With DFT-r2SCAN, we obtain for a (2-21) slab of triclinic Mo1 N2 Na4 O2 (P-1, triclinic) (terminated by Na (out of Na4MoO2), with N, Na3MoO2 (out of Na4MoO2) and N beneath) a surface energy γ of 0.77 J m-2.
With DFT-r2SCAN, we obtain for a (001) slab of cubic NaO3Cl (9.9-Å-thick slab) a surface energy γ of 0.19 J m-2.
Calculations on a (010) slab of orthorhombic sodium lanthanum titanate (Pmn21, orthorhombic) with DFT-r2SCAN yield a surface energy γ of 1.07 J m-2.
With EAM (force field), we obtain for a (10-11) slab of rhombohedral Co2 Ni2 Pt1 (R-3m, rhombohedral) (6.7-Å-thick slab) a surface energy γ of 2.24 J m-2.
With DFT-r2SCAN, we obtain for a (001) slab of orthorhombic Hf5 Nb1 Ru6 (Immm, orthorhombic) (6.8-Å-thick slab) a surface energy γ of 2.39 J m-2.
With DFT-r2SCAN, we obtain for a (103) slab of tetragonal La1 Ni1 Si1 (I41md, tetragonal) (spin-paired calculation) a surface energy γ of 1.30 J m-2.
With DFT-r2SCAN, we obtain for a (100) slab of cubic Al1 Os2 Ti1 (Fm-3m, cubic) a surface energy γ of 3.03 J m-2.
Calculations on a (100) slab of tetragonal P3 Pd4 Sr2 (I-4m2, tetragonal) (4.2-Å-thick slab) with DFT-HSE06 (remark: doubtful: it includes the strain energy of another functional's geometry) yield a surface energy γ of 1.12 J m-2.
Calculations on a (110) slab of tetragonal Ga2 In1 Y2 (P4/mbm, tetragonal) with DFT-r2SCAN yield a surface energy γ of 1.24 J m-2.
With DFT-r2SCAN, we obtain for the (001) surface of Cu8Al7NbO16 (R-3m) a surface energy γ of 0.77 J m-2.
Calculations on a (001) slab of orthorhombic Ba2 Pt1 Zn3 (Fmmm, orthorhombic) (terminated by half a plane of Ba, with 2 Zn beneath) with DFT-r2SCAN yield a surface energy γ of 0.76 J m-2.
With r2SCAN+rVV10, we obtain for a (10-1) slab of monoclinic As2 Os2 Se1 Te1 (P21, monoclinic) a surface energy γ of 1.51 J m-2.
With r2SCAN+rVV10, we obtain for a (110) slab of monoclinic Ag1 In2 Na1 Se4 (P2/m, monoclinic) a surface energy γ of 0.51 J m-2.
Calculations on the (100) surface of CaMgCu (Pbcm) (17.1 Å film) with vdW-DF2 (remark: doubtful: it includes the strain energy of another functional's geometry) yield a surface energy γ of 0.79 J m-2.
Calculations on a (10-10) slab of hexagonal Be2 C3 W2 (P63/mmc, hexagonal) with DFT-r2SCAN yield a surface energy γ of 2.18 J m-2.
With r2SCAN+rVV10, we obtain for a (001) slab of orthorhombic K2 S3 Ti1 (Cmcm, orthorhombic) a surface energy γ of 0.38 J m-2.
With DFT-r2SCAN, we obtain for a (10-1) slab of monoclinic Cu1 Li1 Mg1 S4 Sn1 (Pc, monoclinic) a surface energy γ of 0.55 J m-2.
Calculations on a (31-1) slab of monoclinic Cd1 O6 Pb2 Te1 (C2/c, monoclinic) with DFT-r2SCAN yield a surface energy γ of 0.73 J m-2.
With DFT-r2SCAN, we obtain for a (20-23) slab of hexagonal Co3 Fe5 Hf2 Sc2 (P-6m2, hexagonal) a surface energy γ of 2.39 J m-2.
With DFT-r2SCAN, we obtain for a (11-24) slab of hexagonal Ni1 P1 Tb1 (P63/mmc, hexagonal) (spin-paired calculation) a surface energy γ of 1.56 J m-2.
With DFT-PBEsol, we obtain for a (110) slab of monoclinic Ba3 Ga2 (C2/c, monoclinic) (12.3-Å-thick slab) a surface energy γ of 0.42 J m-2.
Calculations on the (001) surface of Ti5O8 (P1) with DFT-r2SCAN yield a surface energy γ of 1.36 J m-2.
Calculations on a (10-10) slab of rhombohedral barium hexafluoroiridate(IV) (R-3, rhombohedral) (F-terminated, with half a plane of F and F beneath) with DFT-r2SCAN yield a surface energy γ of 0.34 J m-2.
Calculations on the (001) surface of MgB2C2 (Cmce) with DFT-r2SCAN (remark: may be polar) yield a surface energy γ of 1.62 J m-2.
With DFT-PBEsol, we obtain for the (11-20) surface of TaMoN2 (P-3m1) (4.3 Å film) a surface energy γ of 2.88 J m-2.
With r2SCAN+rVV10, we obtain for a (10-4) slab of monoclinic Ge1 K1 Nd1 S4 (P21, monoclinic) (terminated by K (out of K2Nd2Ge2), with S, half a plane of K2Nd2Ge2, 3 S, S, 3 S, KNd2Ge2 (out of K2Nd2Ge2) and 3 S beneath) a surface energy γ of 0.38 J m-2.
With DFT-r2SCAN, we obtain for the (102) surface of MnPd2 (P4/mmm) a surface energy γ of 1.73 J m-2.
Calculations on a (110) slab of cubic Os1 Sb1 Zr1 (F-43m, cubic) with DFT-r2SCAN yield a surface energy γ of 1.50 J m-2.
With DFT-r2SCAN, we obtain for a (100) slab of monoclinic Ba4 I5 P1 (C2/m, monoclinic) (10.1-Å-thick slab) a surface energy γ of 0.09 J m-2.
Calculations on a (110) slab of tetragonal Ca5 Mg1 (P4/mmm, tetragonal) (11.1-Å-thick slab) with DFT-r2SCAN yield a surface energy γ of 0.53 J m-2.
With DFT-r2SCAN, we obtain for a (11-1) slab of monoclinic yttrium oxyorthogermanate (C2/c, monoclinic) a surface energy γ of 1.19 J m-2.
Calculations on a (110) slab of tetragonal B1 Nb2 (P42/mnm, tetragonal) with DFT-r2SCAN yield a surface energy γ of 2.61 J m-2.